Calculated properties

VOSe [P3m1]
functional: r2SCAN+rVV10
average interband ε₂ between 800 and 2500 nm: 21

orthorhombic SeSnTe2 [Cmcm]
functional: r2SCAN+rVV10
average interband ε₂ between 800 and 2500 nm: 35

orthorhombic Si6Sr5 [Cmmm]
functional: r2SCAN
average interband ε₂ between 800 and 2500 nm: 15

tetragonal CuPd2 [I4/mmm]
functional: r2SCAN
average interband ε₂ between 800 and 2500 nm: 39

monoclinic Ga3Ni4Ti2 [C2/m]
functional: r2SCAN
average interband ε₂ between 800 and 2500 nm: 28

tetragonal Au3Ba2MgSb4 [P-4m2]
functional: r2SCAN+rVV10
average interband ε₂ between 800 and 2500 nm: 11

orthorhombic Ge4La3Zn4 [Immm]
functional: r2SCAN
average interband ε₂ between 800 and 2500 nm: 24

tetragonal Ca2MgOY [P4/mmm]
functional: r2SCAN
average interband ε₂ between 800 and 2500 nm: 16

hexagonal Ge2Ru3SiZr3 [P-62m]
functional: r2SCAN
average interband ε₂ between 800 and 2500 nm: 19

orthorhombic AuBaCaTe3 [Cmcm]
functional: r2SCAN+rVV10
average interband ε₂ between 800 and 2500 nm: 8.8

tetragonal Ca2Ge4MgZn3 [P-4m2]
functional: r2SCAN
average interband ε₂ between 800 and 2500 nm: 11

orthorhombic In2IrY [Cmcm]
functional: r2SCAN
average interband ε₂ between 800 and 2500 nm: 26